Calculated properties

RhPtO4 (rhodium platinum oxide) (space group Cmmm, orthorhombic) by PET-OMat-S (machine-learned potential) -> unit cell volume (12 atoms) 131.5 Å³
LuPb2SbO6 (space group R3, rhombohedral) by r2SCAN+rVV10 -> unit cell volume (hexagonal axes) 420.0 Å³, number of atoms in the cell 30
HfVSi (hafnium vanadium silicide) (space group P4/nmm, tetragonal) by MS-B86bl -> unit cell volume 95.11 Å³, number of formula units Z 2
Ca15CrS16 (calcium chromium sulfide) (space group I4/mmm, tetragonal) by DFT (r2SCAN) -> unit cell volume (Z = 2) 1454 Å³, volume per atom 22.72 Å³
LaScO3 (lanthanum scandium oxide) (space group P63/mmc, hexagonal) by MACE-MPA-0 (machine-learned potential) -> unit cell volume (10 atoms) 152.4 Å³
NiNb2S6 (nickel niobium sulfide) (space group C2/m, monoclinic) by r2SCAN+rVV10 -> unit cell volume 341.6 Å³, number of formula units Z 2
InZr4S8 (indium zirconium sulfide) (space group R-3m, rhombohedral) by DFT (r2SCAN) -> unit cell volume (hexagonal axes, Z = 3) 1040 Å³
Zr2CN (space group C2/m, monoclinic) by SevenNet-0 (machine-learned potential) -> unit cell volume (8 atoms) 101.9 Å³
TaSi3C4 (space group R3m) by DFT (PBEsol) -> unit cell volume (hexagonal axes, Z = 3) 270.0 Å³
MgCdZn3Se5 (magnesium cadmium zinc selenide) (space group R3m, rhombohedral) by DFT (PBE) -> unit cell volume (hexagonal axes) 761.4 Å³, number of atoms in the cell 30
Cd3Nb2O8 (cadmium niobium oxide) (space group C2/m, monoclinic) by MACE-MPA-0 (machine-learned potential) -> unit cell volume (Z = 2) 394.6 Å³
Ba2CsPBr2 (space group P-6m2, hexagonal) by DFT (LDA) -> unit cell volume (6 atoms) 219.9 Å³
Pr2Ni2Pb intermetallic (space group Cmmm, orthorhombic) by DFT (r2SCAN) -> unit cell volume (10 atoms) 229.8 Å³
IrSi3 (iridium silicide) (space group P63mc, hexagonal) by AM05 -> unit cell volume (Z = 2) 121.1 Å³
K3NaS2O8 (space group P-3m1, trigonal) by DFT (r2SCAN) -> unit cell volume 202.3 Å³, number of atoms in the cell 14
CsCl-type CsI (space group Pm-3m) by DFT (r2SCAN) -> unit cell volume 98.30 Å³, number of formula units Z 1
Ni3B (nickel boride) (space group Pnma, orthorhombic) by DFT (r2SCAN) -> unit cell volume 146.2 Å³, number of formula units Z 4, volume per atom 9.140 Å³
Sc2Mn2Ga2C (scandium manganese gallium carbide) (space group C2/m, monoclinic) by DFT (PBEsol) -> unit cell volume (Z = 2) 197.5 Å³
TiCrSe2 (titanium chromium selenide) (space group P-31m, trigonal) by N12 (remark: doubtful) -> unit cell volume (12 atoms) 185.3 Å³, volume per atom 15.44 Å³
HfZrFe7 intermetallic (space group Cm, monoclinic) by DFT (PBEsol) -> unit cell volume 234.9 Å³, number of atoms in the cell 18, volume per atom 13.05 Å³
Zr3Pt2NiGe3 (zirconium platinum nickel germanide) (space group Imm2, orthorhombic) by MACE-MPA-0 (machine-learned potential) -> unit cell volume 341.3 Å³, number of atoms in the cell 18
YScInN3 (space group C2/m) by DFT (PBE) -> unit cell volume (Z = 4) 315.5 Å³
Rb2CuO2 (rubidium copper oxide) (space group Immm, orthorhombic) by DFT (r2SCAN) -> unit cell volume (10 atoms) 225.6 Å³, volume per atom 22.56 Å³
FeMnPt3Ni4 intermetallic (space group Imm2, orthorhombic) by DFT (PBEsol) -> unit cell volume (18 atoms) 222.6 Å³
La3GeS2 (space group P-3m1) by hybrid DFT (HSE06) -> unit cell volume 163.9 Å³, number of atoms in the cell 6
MgCrPuO6 (space group P21/c) by DFT (r2SCAN) -> unit cell volume (36 atoms) 428.8 Å³
WRu2Ni intermetallic (space group I4/mmm, tetragonal) by PET-OMat-S (machine-learned potential) -> unit cell volume (8 atoms) 109.6 Å³
KGeH3 (space group R3m) by DFT (LDA) -> unit cell volume (hexagonal axes, Z = 3) 217.4 Å³
Se (space group P3121, trigonal) by PET-MAD-S 1.6+D3(BJ) (machine-learned potential) (remark: doubtful: it relaxed to a cell whose proportions differ from the given one's by over 8%) -> unit cell volume (3 atoms) 82.77 Å³, volume per atom 27.59 Å³
Fe2OF3 (space group Pmn21, orthorhombic) by CHGNet 0.3.0 (machine-learned potential) (remark: not the ground state) -> unit cell volume (12 atoms) 146.2 Å³
CaY2ScS4 (space group P2/m) by DFT (r2SCAN) -> unit cell volume (8 atoms) 164.5 Å³
Ta2CrRuN2 (tantalum chromium ruthenium nitride) (space group P4mm, tetragonal) by hybrid DFT (HSE06) -> unit cell volume 68.06 Å³, number of formula units Z 1